Calculated properties

DFT (r2SCAN) run on CuLaS2 [P21/c] finished: unit cell volume = 332.0 Å³, number of atoms in the cell = 16
r2SCAN+rVV10 run on NiEr6I10 [P-1] finished: volume of the conventional unit cell (17 atoms) = 601.5 Å³
hybrid DFT (HSE06) run on KBaHgAs [F-43m] finished: volume of the unit cell (Z = 4) = 520.8 Å³
DFT (LDA) run on zinc-blende SnC [F-43m] finished: volume of the unit cell (8 atoms) = 127.2 Å³
DFT-PBEsol run on Mg5HgSTe2Se3 [Cm] finished: unit-cell volume (24 atoms) = 674.0 Å³, volume per atom = 28.08 Å³
SevenNet-l3i5 (machine-learned potential) run on TiZrCa2N4 [P4mm] finished: volume of the unit cell = 120.3 Å³, number of atoms in the cell = 8
HSEsol run on Ta2PtNiCu2Al2 [P-4m2] finished: unit cell volume = 111.5 Å³, number of atoms in the cell = 8, volume per atom = 13.94 Å³
DFT (r2SCAN) run on Ba2P2O7 [Pnma] finished: cell volume V (Z = 4) = 726.4 Å³
r2SCAN+D4 run on VNb2 [P-3m1] finished: cell volume = 50.13 Å³, number of atoms in the cell = 3
r2SCAN+rVV10 run on Ac3CsSbAsTe2 [P2/m] finished: unit cell volume = 646.6 Å³, number of atoms in the cell = 16
DFT-PBEsol run on Mo10WTi3Ta2 [Pmmm] finished: conventional cell volume (16 atoms) = 248.7 Å³
DFT (r2SCAN) run on Pd4LaB [P6/mmm] finished: conventional cell volume = 198.6 Å³, number of atoms in the cell = 12
DFT (r2SCAN) run on TiCaO3 [R3c] finished: cell volume V (hexagonal axes, Z = 6) = 341.1 Å³
DFT-PBE run on WPt [Pmma] finished: unit cell volume (Z = 2) = 62.12 Å³, volume per atom = 15.53 Å³
DFT (r2SCAN) run on PdY6S4 [Cmcm] finished: conventional cell volume (Z = 4) = 1005 Å³, volume per atom = 22.85 Å³
SevenNet-l3i5 (machine-learned potential) run on BeGeAs2 [R3m] finished: unit cell volume (hexagonal axes) = 244.8 Å³, number of atoms in the cell = 12
DFT-PBE run on B6P5N [P31m] finished: volume of the conventional unit cell (12 atoms) = 128.1 Å³
PET-OMat-S+D3(BJ) (machine-learned potential) run on Ga3AlIn4S2Se6 [P3m1] finished: volume of the conventional unit cell (16 atoms) = 415.8 Å³, volume per atom = 25.99 Å³
DFT-PBEsol run on Hg4BeS4Se [R3m] finished: cell volume (hexagonal axes) = 709.6 Å³, number of formula units Z = 3
GAM run on CoMn2VTa2 [Cmcm] finished: volume of the conventional unit cell (24 atoms) = 321.5 Å³, volume per atom = 13.39 Å³
DFT-PBEsol run on InTlCaBr3Cl [Cm] finished: volume of the unit cell (Z = 2) = 459.1 Å³
DFT-PBEsol run on Al5NiPt3 [P3m1] finished: cell volume V (9 atoms) = 149.5 Å³
EAM (force field) run on Pb2Mo [P6422] finished: cell volume = 229.2 Å³, number of formula units Z = 3
PET-OMat-S (machine-learned potential) run on Ti3ZrSi2 [Fmm2] finished: conventional cell volume = 399.2 Å³, number of atoms in the cell = 24